{"formula": "LiCr2NbVO8", "sg": "Cc", "xc": "r2SCAN+U", "unit cell volume (52 atoms) [Å³]": 589.2, "volume per atom [Å³]": 11.33}
{"formula": "Pb2ZrO2Se2", "sg": "I4/mmm", "xc": "HSE06", "unit cell volume (14 atoms) [Å³]": 285.6, "volume per atom [Å³]": 20.40}